Computed values

With PET-OMAD-S (machine-learned potential), we obtain for tetragonal LaPt₂Ge₂ [P4/nmm] a unit cell volume of 190.5 Å³ and a number of formula units Z of 2.

Calculations on cubic Nb₂PdSn [Fm3̄m] with r2SCAN yield a unit cell volume (16 atoms) of 289.0 Å³.

Calculations on cubic IrPTe [P2₁3] with PBEsol yield a unit cell volume (12 atoms) of 218.5 Å³.

Calculations on Ti3Al5 [Fmm2] with HSEsol yield a unit cell volume (Z = 4) of 512.9 Å³.